Simulation summary

Calculations on Rb<sub>4</sub>LiH<sub>5</sub> [R-3m] with GGA-PBEsol yield a lowest optical phonon at the zone centre (negative if imaginary) of -228.0 cm⁻¹, a mean electronic relative permittivity of 3.203, a long-wavelength refractive index (mean over directions) of 1.790 and a birefringence (extraordinary less ordinary index) of -0.009.

Calculations on melt-quenched amorphous Hf–Ti–Al–Si–O (19.4 at.% Hf, 8.1 at.% Ti, 3.7 at.% Al, 2.7 at.% Si and 66 at.% O) with r2SCAN+rVV10 (remark: a learned potential made the glass) yield a density of 7.05 g/cm³.